| Compound | Symmetry | Theory | Result |
|---|---|---|---|
| BaSnZr2O6 | Pmm2 | MACE-MPA-0 (machine-learned potential) | unit cell volume (Z = 1) 153.7 Å³ |
| Al3TaN4 | P63mc | DFT (r2SCAN) | unit cell volume (Z = 2) 168.3 Å³; volume per atom 10.52 Å³ |